Pd in R3̄m | MEAM (force field) | E − E_fcc 13.44 meV per atom